Cu2 O2 Pb1 in C2/c / RPBE / unit cell volume (Z = 4) 334.6 Å³
Ga1 Pd2 Sc2 in Immm / r²SCAN / unit cell volume (Z = 2) 180.8 Å³
Co4 Cu1 Ni3 Pt2 in Cm / EAM (force field) / unit cell volume (Z = 2) 230.2 Å³
Fe1 Mn1 Te2 in P-3m1 / PBE / unit cell volume (Z = 1) 79.14 Å³